With r2SCAN, we obtain for HfAl<sub>2</sub>Sr<sub>3</sub>O<sub>8</sub> [P-3m1, #164] (remark: has imaginary modes; without LO-TO splitting) a highest-frequency Γ mode without LO–TO splitting of 920 cm⁻¹. Calculations on CaWO4 [I41/a] with B3LYP yield an ε(0) of 10.5. Experiment gives CaWO4 (I41/a) a static permittivity of 10 (ceramic, microwave frequency). With r2SCAN, we obtain for ZrNbMo14 [Cmmm] an avg. Bader vol. (Zr) of 13.0 Å^3, an avg. Bader vol. (Nb) of 14.8 Å^3 and an avg. Bader vol. (Mo) of 16.4 Å^3. With HSE06, we obtain for La<sub>2</sub>Se<sub>3</sub> [P-3m1, #164] a calculated minimum vertical gap between the valence and conduction bands of 2.52 eV and a calculated fundamental gap including spin–orbit effects of 2.49 eV. As measured, La2Se3 (I-43d) has a band gap of 2.3 eV. Calculations on In0.3125Ga0.6875N/In0.0625Al0.125Ga0.8125N on ZnO(10−10) with HSE06+SOC yield a conduction band offset (In<sub>0.0625</sub>Al<sub>0.125</sub>Ga<sub>0.8125</sub>N relative to In<sub>0.3125</sub>Ga<sub>0.6875</sub>N) of 0.631 eV, a calculated band gap E<sub>g</sub> of In<sub>0.3125</sub>Ga<sub>0.6875</sub>N of 2.12 eV and a calculated band gap E<sub>g</sub> of In<sub>0.0625</sub>Al<sub>0.125</sub>Ga<sub>0.8125</sub>N of 3.04 eV. With HSE06, we obtain for V<sub>Y</sub> in rhombohedral YOF [R-3m, #166] a charge-state transition level (2+/+) referenced to the VBM of 0.86 eV and a charge-state transition level (2+/+) under the CBM of 5.79 eV. With r2SCAN+D3(BJ), we obtain for ZrSe<sub>5</sub> [Cmcm, #63] (-0.8% strain applied along the [001] axis) (remark: doubtful) a softest optical mode frequency at q = 0 (negative if unstable) of -59.14 cm⁻¹. With r2SCAN, we obtain for Na<sub>i</sub> in AlN glass (atomic ratio Al:N = 50:50) (mean value for the sites sampled) (remark: the same calculation in HSE06 failed its lab check in oxides; a learned potential made the glass) a charge-state transition level (+/0) referenced to the VBM of 2.41 eV. Calculations on Au<sub>4</sub>MgCa<sub>3</sub> [P4/mmm, #123] with r2SCAN yield an interband imaginary permittivity ε″ at 0.5 eV of 52, an interband imaginary permittivity ε″ at 0.75 eV of 20, an interband imaginary permittivity ε″ at 1 eV of 12, an interband imaginary permittivity ε″ at 1.25 eV of 12, an interband imaginary permittivity ε″ at 1.5 eV of 7.0 and an interband imaginary permittivity ε″ at 2 eV of 10. With r2SCAN, we obtain for RuCu<sub>2</sub>GdSr<sub>2</sub>O<sub>8</sub> [P4/mbm, #127] a slope of ln(magnetic moment) vs. ln(volume) of 0.10 and a bulk modulus of 145 GPa. In the lab, RuCu2GdSr2O8 (tetragonal) shows a bulk modulus of 147 GPa (Birch-Murnaghan fit to 32 GPa, B0' = 8.5, synchrotron XRD). With r2SCAN, we obtain for Zn<sub>8</sub>Au<sub>3</sub>Ca<sub>3</sub> [Immm, #71] a cell volume per atom of 18.7 Å³/atom. Calculations on Cd<sub>4</sub>SeS<sub>3</sub> [Pmn2<sub>1</sub>, #31] with r2SCAN+rVV10 yield an avg. Bader vol. (Cd) of 20.9 Å^3, an avg. Bader vol. (Se) of 34.1 Å^3 and an avg. Bader vol. (S) of 29.8 Å^3. Calculations on Lu<sub>2</sub>GeO<sub>5</sub> [P2<sub>1</sub>/c, #14] with HSE06 yield a high-frequency dielectric constant ε<sub>∞</sub> of 3.49, a refractive index of 1.87, a linear birefringence of 0.054, a reflectivity below the band gap of 0.092 and an α<sub>el</sub> of 11.1 Å³ per formula unit. Calculations on BiKO<sub>3</sub> [R-3, #148] with HSE06 yield a calculated minimum vertical gap between the valence and conduction bands of 2.77 eV and a calculated fundamental gap including spin–orbit effects of 2.68 eV. When BiKO3 (phase not stated) is measured, the band gap is 2.04 eV. With r2SCAN+U, we obtain for BaEr$_{2}$NiO$_{5}$ [Immm] an electron effective mass along c of 0.56 m_0, an a-axis electron effective mass of 0.81 m_0 and an effective electron mass in the b direction of 0.99 m_0. With r2SCAN+SOC, we obtain for electrons in La5GaTe8 [I-4] (remark: The undoped crystal's own electrons and holes change the coefficient by 10 μV/K or more up to 10¹⁸ per cm³ at 900 K, and the second set's often at heavier doping and lower temperature too. Those values hang on the gap, and on giving electrons and holes the same relaxation time. r2SCAN usually makes a gap too narrow. HSE06 gives these bands a gap of 1.38 eV) a maximum PF/τ at 300 K of 7.7 ×10¹⁰ W/(m K² s), a maximum PF/τ at 600 K of 21 ×10¹⁰ W/(m K² s) and a maximum PF/τ at 900 K of 31 ×10¹⁰ W/(m K² s). Calculations on CsInSn2F8 [P-1] with r2SCAN yield an avg. Bader vol. (Cs) of 36.1 Å^3, an avg. Bader vol. (In) of 11.4 Å^3, an avg. Bader vol. (Sn) of 23.8 Å^3 and an avg. Bader vol. (F) of 16.1 Å^3. With r2SCAN, we obtain for Ga<sub>2</sub>CaSe<sub>2</sub>S<sub>2</sub> [Cccm, #66] an elastic constant C<sub>11</sub> of 120 GPa, an elastic constant C<sub>12</sub> of 19.9 GPa, an elastic constant C<sub>13</sub> of 16.9 GPa, an elastic constant C<sub>22</sub> of 63.1 GPa, an elastic constant C<sub>23</sub> of 17.4 GPa and an elastic constant C<sub>33</sub> of 70.3 GPa. Calculations on HfZr3CN3 [Pm-3m] with PBEsol yield a K<sub>0</sub> of 266 GPa. Calculations on ZrGa2 [Cmmm] with r2SCAN yield a F<sub>vib</sub> including zero-point energy at 50 K of 29 meV atom⁻¹, a F<sub>vib</sub> including zero-point energy at 100 K of 25 meV atom⁻¹, a F<sub>vib</sub> including zero-point energy at 200 K of 6 meV atom⁻¹, a F<sub>vib</sub> including zero-point energy at 298 K of -24 meV atom⁻¹, a F<sub>vib</sub> including zero-point energy at 600 K of -160 meV atom⁻¹ and a F<sub>vib</sub> including zero-point energy at 1000 K of -399 meV atom⁻¹. With r2SCAN, we obtain for antifluorite Rb<sub>2</sub>O [Fm-3m, #225] a K<sub>0</sub> of 28 GPa. With r2SCAN with HSE06 band edges, we obtain for O on P's site in beta-ZnP2 [P21/c] (site 4e at 0.08 0.74 0.89, in the growth that favours it most) a formation energy at the VBM for charge state +1 of 1.85 eV, a formation energy at the VBM for charge state 0 of 2.13 eV and a formation energy at the VBM for charge state -1 of 3.13 eV. Calculations on CuV<sub>3</sub>P<sub>6</sub>O<sub>24</sub> [R3, #146] with r2SCAN yield a V<sub>zz</sub>(Cu) of -0.22 ×10²¹ V/m², an EFG asymmetry parameter η at the Cu site of 0.00, an absolute value of the nuclear quadrupole coupling constant of copper of 1.18 MHz and a Cu NQR frequency ν<sub>NQR</sub> (highest line) of 0.589 MHz. Calculations on Pb<sub>2</sub>Ti<sub>6</sub>O [P-3m1, #164] with PBEsol+DMFT yield a largest paramagnetic-state d-shell local moment at long times of 0.305 μB and a maximum equal-time d-shell moment of 1.673 μB.